the RPA on the volume (on r2SCAN's orbitals) gives CsLiTe₂Zn (I4̄m2) a volume in the random-phase approximation of 30.76 Å3/atom.
r2SCAN gives Ag₉Ge₂NO₁₁ (P1) a G-modulus of 13.4 GPa, an elastic modulus of 37.9 GPa, a Poisson ratio of 0.41, a mass per unit volume of 6.54 g/cm3, a bulk modulus (K) of 61.5 GPa and a universal anisotropy factor A_U of 1.5.
r2SCAN+rVV10 predicts that At₆K₃Yb (C2) has a saturation magnetization of 0.021 T and a spin polarization ratio at the Fermi level of -37 %.
r2SCAN predicts that Ni₂Sc₂Y (P4/mbm) has an average Bader charge of Y of 0.92 e, an average Bader charge of Sc of 1.39 e and an average Bader charge of Ni of -1.85 e.
PBEsol gives Ag₂AuMnS₄ (I4̄2m) a mean density of states in a window of roughly ±0.2 eV centred on E_F of 0.391 states/eV per atom, a spin polarisation near the Fermi level of 65.13 % and a highest spin moment of any atom of 1.973 Bohr magnetons.
HSE06+SOC predicts that conduction-band electrons in Pt₃Rb₂S₄ (Fmmm) has a S at carrier concentration 1e+18 cm⁻³ and T = 300 K of -588 μV/K, a S at carrier concentration 1e+19 cm⁻³ and T = 300 K of -392 μV/K, a S at carrier concentration 1e+20 cm⁻³ and T = 300 K of -210 μV/K and a S at carrier concentration 1e+21 cm⁻³ and T = 300 K of -79 μV/K.
r2SCAN+SOC gives NbMoMn4 (F-43m) a magnetic anisotropy energy density of 1.65 MJ/m³ and a MCA energy of 0.22 meV per magnetic atom.
r2SCAN predicts that cubic Laves phase Ir₂Zr has a 4d-projected electron count per Zr site in the occupied bands of 3.0, a band center ε_4d − E_F of occupied Zr states of -2.93 eV, a 5d-projected electron count per Ir site in the occupied bands of 7.9 and a band center ε_5d − E_F of occupied Ir states of -3.66 eV.
HSE06 gives the (110) ordered Hg₀.₅Zn₀.₅S₀.₅Se₀.₅ surface (P222₁) (12.2-Å-thick slab) a surface ionization potential of 6.17 eV.
r2SCAN predicts that BaB2S4 (Cccm) has a 5p-projected electron count per Ba site in the occupied bands of 6.0, a DOS-weighted average of E − E_VBM over occupied Ba 5p states of -12.14 eV, a 2p-projected electron count per B site in the occupied bands of 2.3, a 3p-projected electron count per S site in the occupied bands of 4.6 and a DOS-weighted average of E − E_VBM over occupied S 3p states of -2.49 eV.
r2SCAN+U and HSE06 gives distorted infinite-layer CaFeO₂ a maximum longitudinal piezoelectric modulus e of 0.61 C/m², a largest longitudinal piezoelectric charge coefficient of 9.2 pC/N, a maximum shear piezoelectric coefficient d of 20.3 pC/N, a magnitude of the hydrostatic piezoelectric strain constant of 0.0 pC/N, a highest longitudinal piezoelectric coefficient g of 77.1 mV m/N and a highest thickness coupling coefficient k_t² of 1.8 %.
r2SCAN gives CuRh₂Ti (P4/mmm) a reflectivity (450 nm) of 69 %, a reflectivity (550 nm) of 66 %, a reflectivity (633 nm) of 62 % and a reflectivity (650 nm) of 62 %.